Calculated properties

1. strontium gallium germanide Sr8GaGe2 (No. 12): r²SCAN electronic DOS at the Fermi energy 0.37 per eV per atom
2. Y-Ag-In compound YAgIn (No. 62): r²SCAN electronic DOS at the Fermi energy 0.45 per eV per atom
3. yttrium iron silicide YFeSi3 (No. 107): r²SCAN electronic DOS at the Fermi energy 0.38 per eV per atom
4. barium aluminum silicide BaAlSi (No. 187): r²SCAN electronic DOS at the Fermi energy 0.46 per eV per atom
5. Mg-Pt-Zn compound MgPt2Zn2 (No. 12): r²SCAN electronic DOS at the Fermi energy 0.32 per eV per atom
6. Hf-Ti-Cu-Sn compound HfTiCu2Sn4 (No. 99): r²SCAN electronic DOS at the Fermi energy 0.56 per eV per atom
7. Mg-Rh-Pt-Al compound MgRhPtAl (No. 216): r²SCAN electronic DOS at the Fermi energy 0.43 per eV per atom
8. Mg-Zn-In compound Mg3Zn2In (No. 65): r²SCAN electronic DOS at the Fermi energy 0.34 per eV per atom
9. Sc-Ni-Pt compound Sc4Ni3Pt2 (No. 12): r²SCAN electronic DOS at the Fermi energy 0.61 per eV per atom
10. Ti-Nb-Ni compound Ti4NbNi (No. 123): r²SCAN electronic DOS at the Fermi energy 1.09 per eV per atom
11. Nb3Rh2Au (P4/mmm): r²SCAN electronic DOS at the Fermi energy 0.85 per eV per atom
12. silver manganese aluminum sulfide Ag2Mn2AlS6 (No. 12): r²SCAN electronic DOS at the Fermi energy 0.19 per eV per atom
13. Sc5CoRh2 (Pbam): r²SCAN electronic DOS at the Fermi energy 0.42 per eV per atom
14. Y-Al compound Y6Al7 (No. 166): r²SCAN electronic DOS at the Fermi energy 0.61 per eV per atom
15. yttrium iridium silicide Y4Ir7Si6 (No. 229): r²SCAN electronic DOS at the Fermi energy 0.37 per eV per atom
16. Ca-Pt-Au compound Ca3PtAu2 (No. 65): r²SCAN electronic DOS at the Fermi energy 0.53 per eV per atom
17. Mg-Ga-Al compound MgGa4Al (No. 187): r²SCAN electronic DOS at the Fermi energy 0.31 per eV per atom
18. palladium silver arsenide Pd5AgAs2 (No. 71): r²SCAN electronic DOS at the Fermi energy 0.43 per eV per atom
19. 1T-TiSeS (No. 156): r2SCAN+rVV10 electronic DOS at the Fermi energy 0.11 per eV per atom
20. rubidium sodium magnesium fluoride Rb4NaMg3F12 (No. 229): r²SCAN electronic DOS at the Fermi energy 0.66 per eV per atom
21. lanthanum platinum phosphide La2Pt4P3 (No. 119): r²SCAN electronic DOS at the Fermi energy 0.26 per eV per atom
22. gold indium bismuth antimonide Au4InBiSb2 (No. 139): r²SCAN electronic DOS at the Fermi energy 0.45 per eV per atom
23. calcium nickel oxide Ca3Ni2O6 (No. 139): r2SCAN+U electronic DOS at the Fermi energy 0.18 per eV per atom
24. Ta-Co-Rh-Ga compound TaCoRhGa (No. 216): r²SCAN electronic DOS at the Fermi energy 0.14 per eV per atom